Simulation summary

Calculations on tantalum rhenium oxide (TaReO6) (R-3) with r²SCAN+rVV10 yield a net moment of 0.00 μB/formula unit.